First-principles data

BeO [Pm-3n], at a pressure of 15 GPa
functional: Tersoff (force field)
min. optical phonon freq. at Γ (imag. as negative): -119.6 cm⁻¹

RhTaO4 [P2/c], (001) surface, 5.1 Å film
functional: DFT-HSE06
surface formation energy: 1.5 J m⁻²

MgN6Zr5 [C2/m], Si as a dilute alloying solute
functional: DFT-r2SCAN
remark: it replaces Zr
enthalpy of dissolution per solute atom at saturation: 3.77 eV
volume change ΔV: -4.7 Å³ per solute atom

BiIrSr4 [C2/c]
functional: DFT-r2SCAN
calculated band gap with SOC: 0.00 eV

Cd2Cl7KRb2 [I4/mmm]
functional: r2SCAN+rVV10
E_form: -1.9 eV atom⁻¹

AsOSbSr4 [I4mm], substitutional lithium impurity at the strontium site, Wyckoff site 4b, x = 0, y = 0.5, z = 0.16
functional: r2SCAN+rVV10 with HSE06 band edges
remark: further charges may be stable
PL band width W(300 K) for electron capture by the 0 state: 0.34 eV

NiO6RuSr(11-20) slab [P312], d_slab = 5.0 Å
functional: DFT-r2SCAN
remark: doubtful
largest local magnetic moment (spin contribution): 1.956 Bohr magnetons

Ag2AlGa4 [R-3m]
functional: DFT-r2SCAN
minimum Ga–Al interatomic distance: 2.71 Å
Ga–Ga nearest-neighbor distance: 2.72 Å
minimum Ag–Ga interatomic distance: 2.77 Å

La2Ir4CuGa3 [P-4m2]
functional: DFT-r2SCAN
Bader partial charge averaged over La sites: 1.67 e
Bader partial charge averaged over Ir sites: -1.18 e
Bader partial charge averaged over Cu sites: 0.06 e
Bader partial charge averaged over Ga sites: 0.44 e

CdSe [Fm-3m], +2% biaxial strain in the (001) plane
functional: PET-OMat-S (machine-learned potential)
min. optical phonon freq. at Γ (imag. as negative): 39.37 cm⁻¹

orthorhombic NiGe [Pnma], neutral Ge vacancy, Ge-rich
functional: DFT-r2SCAN
defect formation enthalpy ΔH_f: 1.8 eV

MgScZn2 [Fm-3m]
functional: DFT-r2SCAN
unscreened Drude plasma frequency ħω_p: 5.65 eV
lowest plasmon energy: 13.01 eV
localised surface plasmon Q factor (−ε_1/ε_2) for 633 nm light: 0.22
opaque-surface solar absorptance α_sol: 41 %
fraction of daylight transmitted by a 10-nm-thick film: 36 %
average imaginary part of the interband relative permittivity (800–2500 nm): 23

Nb2PdSn [Immm]
functional: DFT-r2SCAN
elastic modulus c11: 199 GPa
elastic modulus c12: 190 GPa
elastic modulus c13: 135 GPa
elastic modulus c22: 221 GPa
elastic modulus c23: 113 GPa
elastic modulus c33: 269 GPa

GeHf2SiTa2 [P4mm]
functional: optB88-vdW
density of states within about 0.2 eV of the Fermi energy: 0.631 states/eV per atom

Al5Co2Rh2Ru(010) slab [Cm], d_slab = 8.2 Å
functional: DFT-r2SCAN
surface formation energy: 2.4 J m⁻²

Ti4VCo3 [Pmmm]
functional: DFT-r2SCAN
volume-normalized absorption cross section of a small nanosphere in water (400–700 nm): 8.8 μm²/μm³
volume-normalized absorption cross section of a small nanosphere in water (700–1350 nm): 4.7 μm²/μm³

double perovskite O6SbSr2Tm
functional: DFT-r2SCAN
energy offset between the first and second valence bands: 0.00 eV

Y2SnTe [I41/amd]
functional: r2SCAN+rVV10
EFG V_zz (Y): -4.36 ×10²¹ V/m²
yttrium electric field gradient (EFG) asymmetry parameter: 0.85
EFG V_zz (Sn): -2.58 ×10²¹ V/m²
tin electric field gradient (EFG) asymmetry parameter: 0.00
EFG V_zz (Te): 3.57 ×10²¹ V/m²
tellurium electric field gradient (EFG) asymmetry parameter: 0.00

CNb2STe [P3m1], 2D sheet, 3 ML
functional: r2SCAN+D3(BJ)
cleavage energy: 0.6 J m⁻²

CeKS4Si [P2_1]
functional: DFT-HSE06
high-frequency dielectric constant: 4.29
n: 2.07
refractive index anisotropy (Δn): 0.251
sub-gap reflectivity R: 0.122
electronic polarizability: 22.0 Å³ per formula unit

Y2Ni3Ge2 [C2/m]
functional: DFT-r2SCAN
elastic modulus c11: 202 GPa
elastic modulus c12: 96.5 GPa
elastic modulus c13: 50.1 GPa
elastic modulus c22: 176 GPa
elastic modulus c23: 100 GPa
elastic modulus c33: 190 GPa

Hf4CB3 [P4/mmm]
functional: MACE-MPA-0 (machine-learned potential)
volume: 14 Å³ per atom

Cd2Sm [P6/mmm]
functional: DFT-r2SCAN
Bader partial charge averaged over Sm sites: 1.35 e
Bader partial charge averaged over Cd sites: -0.68 e

Ce2H2I3Cl [P3m1]
functional: r2SCAN+rVV10
calculated band gap with SOC: 0.62 eV

Fe2P-type BaI2
functional: DFT-HSE06
high-frequency dielectric constant: 4.10
n: 2.02
refractive index anisotropy (Δn): 0.030
sub-gap reflectivity R: 0.115
electronic polarizability: 15.1 Å³ per formula unit

Cu4Er3Sn4 [Immm]
functional: DFT-r2SCAN
volume: 20 Å³ per atom

AsAuGe [R3m]
functional: DFT-PBEsol
min. optical phonon freq. at Γ (imag. as negative): 65.65 cm⁻¹

AlBiO4 [Cmmm]
functional: LAK
volume: 11 Å³ per atom

Ag4Al2MnZn [P4/mmm]
functional: DFT-PBEsol
volume: 16 Å³ per atom

Al3C3Ti4W2 [C2/c]
functional: DFT-r2SCAN
remark: metallic, and in good metals electrons carry most of the heat
bulk/shear modulus ratio: 1.37
compressional wave velocity: 7.13 km/s
transverse wave speed c_T: 4.33 km/s
average speed of sound: 4.79 km/s
θ_Debye: 600 K
minimum lattice contribution to the thermal conductivity: 1.6 W m-1 K-1

MgPd3B [C2]
functional: DFT-r2SCAN
R at λ = 450 nm: 49 %
R at λ = 550 nm: 54 %
R at λ = 633 nm: 59 %
R at λ = 650 nm: 59 %

tetragonal Bi2O2Se(103) with a tetragonal LaOF(001) overlayer, lattice match 2
functional: r2SCAN+rVV10
W_sep: 0.892 J m⁻²
shortest distance across the interface: 2.33 Å
interfacial dipole: 0.788 eV